Simulation summary

Calculations on A15 V3Ir (Pm-3n) with BLYP yield a volume of the unit cell (Z = 2) of 113.7 Å³ and a volume per atom of 14.22 Å³.
With HSE06, we obtain for Mg₂Sn₂P₃As (No. 5) a unit cell volume of 409.2 Å³ and a number of formula units Z of 2.
With MACE-MPA-0 (machine-learned potential), we obtain for Ti₃V₃Pt₂ (No. 155) a cell volume (hexagonal axes, 24 atoms) of 360.5 Å³.
With r2SCAN, we obtain for Ca3Y5Al4 (P4/mmm) a cell volume (12 atoms) of 344.6 Å³ and a volume per atom of 28.72 Å³.
Calculations on V₃MoMn₄ (No. 47) with PBEsol yield a conventional cell volume (8 atoms) of 95.22 Å³.
With PBEsol, we obtain for CdGeO3 ilmenite (R-3) a volume of the conventional unit cell (hexagonal axes) of 340.3 Å³ and a number of atoms in the cell of 30.
Calculations on MgBe₂N₂ (No. 164) with r2SCAN yield a cell volume (Z = 1) of 37.88 Å³ and a volume per atom of 7.576 Å³.
Calculations on PdZr₂S₄ (No. 164) with r2SCAN+rVV10 yield a cell volume V (14 atoms) of 290.4 Å³ and a volume per atom of 20.74 Å³.